Calculated properties

GaAsO3 in R-3 | r²SCAN+rVV10 | unit cell volume (hexagonal axes): 391.8 Å³ | number of atoms in the cell: 30